According to r2SCAN meta-GGA, RhSn in C2/m has a volume of the conventional unit cell (8 atoms) of 139.2 Å³.
At the DFT-LDA level, S2SnSr in R-3m, no. 166 shows a cell volume (hexagonal axes) of 301.4 Å³ and a number of atoms in the cell of 12.
According to optB86b-vdW, BaGaOSr2 in P4/mmm, no. 123 has a volume of the conventional unit cell (5 atoms) of 140.1 Å³.
According to MACE-MPA-0 (machine-learned potential), boron nitride in R3m, no. 160 has a volume of the conventional unit cell (hexagonal axes) of 178.1 Å³ and a number of atoms in the cell of 30.
At the OFR2 level, AlRhRuTi in P4mm, no. 99 shows a cell volume (4 atoms) of 55.12 Å³.
According to r2SCAN meta-GGA, Sc2Cu3Si in P63/mmc has a unit cell volume of 176.3 Å³ and a number of formula units Z of 2.
According to SevenNet-l3i5 (machine-learned potential), HfO8Ti2Zr in P422, no. 89 has a cell volume of 128.7 Å³ and a number of atoms in the cell of 12.
At the GGA-PBEsol level, AlB2-type HfB2 in P6/mmm shows a unit-cell volume (3 atoms) of 29.19 Å³ and a volume per atom of 9.730 Å³.